Calculated properties

r2SCAN meta-GGA run on padmaite (BiPdSe) finished: volume of the unit cell (Z = 4) = 274.8 Å³, volume per atom = 22.90 Å³
PET-OMat-S (machine-learned potential) run on rhombohedral PtCo₇Nb₃Ti (space group R3m) finished: conventional cell volume (hexagonal axes, 36 atoms) = 472.1 Å³
PBE+D3(BJ) run on HgAl2SiO6 (space group P-3m1) finished: unit-cell volume = 110.8 Å³, number of atoms in the cell = 10, volume per atom = 11.08 Å³
r2SCAN+rVV10 run on tetragonal SrRbCsI₄ (space group I4mm) finished: unit cell volume = 744.8 Å³, number of formula units Z = 2
SevenNet-0 (machine-learned potential) run on rutile-type CaBr₂ finished: cell volume V = 208.5 Å³, number of atoms in the cell = 6
r2SCAN meta-GGA run on AgAu2Cu5 (space group Cmmm) finished: volume of the unit cell = 220.1 Å³, number of atoms in the cell = 16, volume per atom = 13.76 Å³
DFT (PBEsol) run on trigonal GaAgSe₂ (space group P3m1) finished: unit cell volume = 85.29 Å³, number of atoms in the cell = 4
r2SCAN meta-GGA run on rhombohedral Al₃Ga₃InAs₇ (space group R3m) finished: unit-cell volume (hexagonal axes, 42 atoms) = 990.8 Å³, volume per atom = 23.59 Å³
r2SCAN meta-GGA run on tetragonal WNbO₅ (space group I4mm) finished: unit cell volume (14 atoms) = 256.3 Å³, volume per atom = 18.30 Å³
DFT (PBEsol) run on monoclinic BiHf₂Sb₅ (space group Cm) finished: volume of the conventional unit cell = 392.4 Å³, number of atoms in the cell = 16
rVV10 run on graphite (C) (space group P63/mmc) finished: volume of the conventional unit cell (4 atoms) = 35.74 Å³, volume per atom = 8.935 Å³
PET-OMAD-S (machine-learned potential) run on tetragonal Zn₂SnSiBi₄ (space group I4̄) finished: conventional cell volume = 511.9 Å³, number of formula units Z = 2
r2SCAN meta-GGA run on orthorhombic ZrPd₂Ge (space group Cmcm) finished: unit cell volume (16 atoms) = 267.0 Å³
SevenNet-0 (machine-learned potential) run on WRu4Al3 (space group Pmmm) finished: unit-cell volume (8 atoms) = 112.2 Å³, volume per atom = 14.03 Å³
PET-MAD-S 1.6 (machine-learned potential) run on tetragonal Nb₄N₅ (space group I4/m) finished: volume of the unit cell (Z = 2) = 202.0 Å³, volume per atom = 11.22 Å³
PET-OMAD-S (machine-learned potential) run on rhombohedral Sn₄PN₇ (space group R3) finished: unit cell volume (hexagonal axes) = 439.8 Å³, number of formula units Z = 3
PET-OMat-S (machine-learned potential) run on Ba2CdBi2 (space group Cmc21) finished: volume of the unit cell = 826.9 Å³, number of formula units Z = 4, volume per atom = 41.35 Å³
r2SCAN meta-GGA run on tetragonal Hg₂GeSiSb₄ (space group I4̄) finished: volume of the conventional unit cell (16 atoms) = 494.7 Å³, volume per atom = 30.92 Å³
DFT (PBE) run on tetragonal CrNb₂B₂ (space group P4/mbm) finished: unit cell volume = 115.7 Å³, number of formula units Z = 2
MACE-MPA-0 (machine-learned potential) run on rhombohedral Ni₃TeO₆ (space group R3) finished: unit cell volume (hexagonal axes, Z = 3) = 322.2 Å³, volume per atom = 10.74 Å³
r2SCAN meta-GGA run on zinc-blende ZnO finished: unit cell volume (8 atoms) = 94.32 Å³
r2SCAN+rVV10 run on tetragonal Ni₂CaB₂ (space group I4/mmm) finished: conventional cell volume = 121.7 Å³, number of atoms in the cell = 10, volume per atom = 12.17 Å³
r2SCAN meta-GGA run on tetragonal In₂ZnZr (space group P4/mmm) finished: conventional cell volume (Z = 1) = 79.98 Å³, volume per atom = 19.99 Å³
PET-MAD-S 1.6 (machine-learned potential) run on Ge4As2BrI (space group Cm) finished: unit cell volume = 399.8 Å³, number of formula units Z = 2
DFT-LDA run on rhombohedral SnPb₄SeTe₄ (space group R3m) finished: volume of the unit cell (hexagonal axes, 30 atoms) = 920.7 Å³
r2SCAN+rVV10 run on tetragonal AlNiSb (space group P4/nmm) finished: conventional cell volume (Z = 2) = 101.9 Å³
r2SCAN meta-GGA run on tetragonal Fe₂LaSi₂ (space group I4/mmm) (remark: doubtful) finished: unit cell volume = 162.6 Å³, number of formula units Z = 2
BEEF-vdW run on rhombohedral Tl₂MgTe₄ (space group R3̄m) finished: cell volume V (hexagonal axes) = 801.2 Å³, number of formula units Z = 3
B3PW91 run on double perovskite YBa₂SbO₆ finished: unit cell volume (Z = 4) = 599.9 Å³
r2SCAN meta-GGA run on orthorhombic Sc₂CuTlS₄ (space group Cmcm) finished: conventional cell volume = 655.7 Å³, number of formula units Z = 4, volume per atom = 20.49 Å³
HSE06 hybrid DFT run on CGe5Si2 (space group Pmm2) finished: volume of the conventional unit cell (8 atoms) = 150.6 Å³, volume per atom = 18.83 Å³
optB88-vdW run on In3BN3P (space group P3m1) finished: cell volume V (8 atoms) = 121.0 Å³, volume per atom = 15.12 Å³